Calculated properties

formula  space group  functional  magnetisation [T]  spin polarisation at Fermi level [%]
Ba2CaBiO6  R-3  r²SCAN  0.072  -100